Simulation summary

According to WC, half-Heusler PdMnSb has a total magnetic moment per formula unit of 4.06 μB.

At the r2SCAN level, La6ThZr7N14 (space group R-3) shows a total magnetic moment per formula unit of 0.00 μB.

According to r2SCAN, Rh3TlPb2 (space group P6/mmm) has a total magnetic moment per formula unit of 0.00 μB.

At the r2SCAN level, GdNi3IrB (space group C222) shows a total magnetic moment per formula unit of 6.83 μB.